DFT results

Zn3Pd [I4/mmm] by r2SCAN → absorption of a small sphere in water (400 to 700 nm) 24 μm²/μm³, absorption of a small sphere in water (700 to 1350 nm) 2.1 μm²/μm³
PtNa2TeO6 [P-31c], at a temperature of 600 K by r2SCAN → median speed (heat carriers along the best direction) 2.4 km/s, median lifetime (heat carriers along the best direction) 4.3 ps
Sc6CSe3S2 [C2/m] by r2SCAN → elastic constant (C46) 15.2 GPa
ZnPt5P [P4/mmm] by r2SCAN → interband ε2 (3 eV) 14, interband ε2 (5 eV) 6.4
Ti3CN2 [Cmcm] by N12 → density of states within about 0.4 eV of the Fermi level 0.374 states/eV per atom
Mg2CaSbN [P4/mmm] by r2SCAN (remark: without LO-TO splitting) → highest zone-center phonon 408 cm⁻¹
K2B2S5 [Pnma] by HSE06 → calculated band gap 3.9 eV
Al3Ru7 [C2/m], keeping the Ru7Ga3 lattice by HSE12s → density of states within about 0.2 eV of the Fermi level 0.384 states/eV per atom
Al4BeMg3Si4C9 [Cmcm] by r2SCAN → volume 10 Å³ per atom
ZnAu3Y4 [Pmm2] by r2SCAN (remark: elastically unstable) → elastic constant (C44) 35.9 GPa, elastic constant (C55) -9.3 GPa, elastic constant (C66) 41.8 GPa
Al2CaAs2O7 [R32] by HSE06 → static dielectric constant 7
In4AsP3 [I-42m] by r²SCANh → calculated band gap 1.3 eV
tetragonal CuGaSe2 (110)/cubic SiC2N4 (110) interface by r²SCAN+rVV10 → work of separation 0.406 J/m², shortest distance across 1.92 Å, interface dipole -0.394 eV
CuTm2B4O10 [P21/c] by r²SCAN+U → mean spins with what they induce (Cu) 1 μB
RhCa3C4 [C2/m] by r2SCAN (remark: metallic, and in good metals electrons carry most of the heat) → bulk over shear modulus 2.30, longitudinal sound speed 5.72 km/s, transverse sound speed 3.00 km/s, mean sound speed 3.36 km/s, Debye temperature 396 K, minimum lattice thermal conductivity 1.0 W/(m K)
C10H8CuN2O6PV [P-1] by r²SCAN+rVV10 → field gradient Vzz (Cu) -10.1 ×10²¹ V/m², field gradient's asymmetry (Cu) 0.10, quadrupole coupling size (Cu) 53.8 MHz, highest NQR line (Cu) 27.0 MHz, field gradient Vzz (V) -4.12 ×10²¹ V/m², field gradient's asymmetry (V) 0.33